Calculated properties

Q: What does r2SCAN+U+rVV10 give for CuCoBr4 [I-4]?
A: The Curie temperature (Tc) is 21 K, the mean-field critical temperature is 29 K, the Curie–Weiss temperature is -21 K, the bandwidth of spin-wave excitations is 29 meV, the spin wave stiffness D is 40 meV Å² and the Aex is 0.19 pJ/m.

Task: estimate the DFT-HSE06 result for TiTaMo2 [Pmmm].
Answer: transverse sound velocity vt of the polycrystalline aggregate 2.307 km s⁻¹ and Debye characteristic temperature from elastic data 306.7 K

Task: estimate the PBEsol+U result for Sr6Ru3O14 [P3].
Answer: elastic stiffness constant C15 3.6 GPa

Task: estimate the DFT-r2SCAN result for SrPt2ZnAl [I-4m2].
Answer: unscreened Drude plasma energy 5.65 eV, minimum Drude plasma frequency over polarization directions 5.48 eV, lowest plasmon energy ħω_pl 12.79 eV, plasmonic quality factor −ε1/ε2 at 633 nm 0.58, fraction of incident sunlight absorbed by an opaque specimen 35 % and daylight transmittance of a 10 nm film 36 %

Q: What does DFT-PBEsol give for Li4Sr4Bi3Sb [I4mm]?
A: The formation enthalpy is -0.89 eV atom⁻¹.

Task: estimate the DFT-r2SCAN result for LaAg4In2 [I4/mmm].
Answer: shear modulus G 29.7 GPa, tensile modulus 79.4 GPa, Poisson's ratio (μ) 0.33, density ρ 8.88 g/cm^3, bulk modulus 80.2 GPa and universal elastic anisotropy index 0.53

Task: estimate the DFT-PBEsol result for Na substituting for Si in orthorhombic BeSiN2 [Pna21] (1 in 8).
Answer: ΔE_sub 9.44 eV

Task: estimate the r2SCAN+rVV10 result for an ordered Ba2Ge0.5Si0.5S4(110) slab [Pmc21] (top layer 2 Ba, then S).
Answer: surface energy γ 0.57 J/m^2